Simulation summary

compound  symmetry  case  theory  remark  formation energy of a close antisite pair [eV]
ZrCrSi₂  Pbam, No. 55  Cr_Si–Si_Cr double antisite, charge: 0  r2SCAN  -  2.01
ordered ZnTe₀.₂₅Se₀.₇₅  P-43m, No. 215  Te_Zn–Zn_Te double antisite, charge: 0  r²SCAN+rVV10  -  5.79
V₂GeC MAX phase  -  paired Ge-on-V and V-on-Ge antisites, charge: 0  r2SCAN  -  4.58
silicon oxide phosphate  R-3, No. 148  O_P–P_O double antisite, charge: 0  r2SCAN  ends as another defect, in which an exchanged atom lies far from the site that it was given  13.03
DyAgPb  P6₃mc, No. 186  Ag_Pb–Pb_Ag double antisite, charge: 0  r2SCAN  -  1.70
Gd₃GaO₆  Cmc2₁, No. 36  Ga_Gd–Gd_Ga double antisite, charge: 0  r2SCAN  -  2.53
CuWO₃F₂  P2₁/m, No. 11  Cu_W–W_Cu double antisite, charge: 0  r2SCAN  -  5.93